DFT results

| Compound | Symmetry | Theory | Molar heat capacity Cp at room temperature using a machine-learning force field [J/(mol K)] |
|---|---|---|---|
| FePaO4 | I41/amd | PET-OMat, quasi-harmonic to first order, at constant pressure (on a structure that the potential relaxed and DFT didn't) | 121.2 |